formula; space group; method; cell volume V [Å³]; number of formula units Z
NbRuRhAl; P4mm; PBEsol; 57.37; 1